LiPrSn2 in Cmcm was studied in r2SCAN, where its resistivity times mean free path along worst axis equals 68.4 ×10⁻¹⁶ Ω m². Sc4Ru3Cu in P4/mmm was studied in r2SCAN, where its bulk modulus equals 137 GPa. Ge7 O16 Zr1 in Immm, orthorhombic was studied in HSE06, where its volume equals 9.7 Å³ per atom. Experiment gives CoAl (Pm-3m) a formation enthalpy of -26.4 kcal/mol (298 K). B2 CoAl in Pm-3m was studied in vdW-DF3-opt2, where its energy of formation equals -0.62 eV per atom. Within HSE06, Cu1 Pt2 Zr1 in I4/mmm, tetragonal is found to have a density of states within about 0.2 eV of the Fermi level of 0.329 states/eV per atom and a mean Fermi velocity of 6.508 10⁵ m/s. melt-quenched amorphous Zn13.4Al13In11.7Sn3.8O58.1 was studied in r2SCAN+rVV10 (remark: a learned potential made the glass), where its density equals 5.28 g/cm³. Tl2UF8 in I4/mmm was studied in r2SCAN + SOC, where its valence spin splitting equals 0.00 meV, its valence spin splitting coefficient α equals 0.00 eV Å, its conduction spin splitting equals 0.00 meV and its conduction spin splitting coefficient α equals 0.00 eV Å. Within r2SCAN, As6 Mg4 Pd6 Rh1 in Im-3m, cubic (spin-orbit: if heavy) is found to have a logarithmic mean energy of the phonons that couple in r2SCAN, with any correction for spin-orbit coupling of 12.5 meV, a London penetration depth without defects in r2SCAN, with any correction for spin-orbit coupling of 75 nm, a coherence length without defects in r2SCAN, with any correction for spin-orbit coupling of 459 nm, a spread of the superconducting gap over the Fermi surface in r2SCAN, with any correction for spin-orbit coupling of 35 % and a product of λ and the phonons' mean square energy in r2SCAN, with any correction for spin-orbit coupling of 107 meV². Ga3 N4 Y1 in I-42m, tetragonal was studied in PBEsol, where its lowest optical phonon at the zone centre (negative if imaginary) equals 171.1 cm⁻¹, its mean electronic relative permittivity equals 6.671, its long-wavelength refractive index (mean over directions) equals 2.583 and its birefringence (extraordinary less ordinary index) equals -0.001. Within HSE06+D3, In1 Sb1 Te4 in P-1, triclinic is found to have a density of 6.20 g/cm³ and an energy above competing phases of 102 meV/atom. In3 Ir1 La3 Sn2 in P-62m, hexagonal was studied in r2SCAN, where its states at the Fermi level equals 0.26 per eV per atom. Within r2SCAN+rVV10, melt-quenched amorphous Bi2O3 (remark: a learned potential made the glass) is found to have a Cahill-Pohl minimum thermal conductivity at 300 K of 0.40 W/(m K), a Cahill-Pohl minimum thermal conductivity at high temperature of 0.41 W/(m K), a longitudinal speed of sound of 2.47 km/s and a transverse speed of sound of 1.35 km/s. C10H10BrClN2OS in P-1, triclinic was studied in r2SCAN+rVV10 shifted to the HSE06 gap, where its refractive index at long wavelengths equals 1.86, its electronic permittivity equals 3.45, its refractive index at 589 nm equals 1.94, its birefringence at long wavelengths equals 0.431, its birefringence at 589 nm equals 0.540 and its Abbe number equals 13. Within r2SCAN, F9 Li2 Pu1 Rb3 in P-3m1, trigonal is found to have a magnetisation of 0.19 T. Within r2SCAN+rVV10, LaCeO2I2 in P4mm is found to have an electron mass (in the ab plane) of 1.9 m_e. Within r2SCAN, Au2 In1 Ti2 in P4/mbm, tetragonal is found to have a largest spin moment within a sphere of 0.65 μB, a mean spin splitting in the top 1 eV of filled states of 0.041 eV, a mean spin splitting in the bottom 1 eV of empty states of 0.039 eV and a largest spin polarisation of a current of 18 %.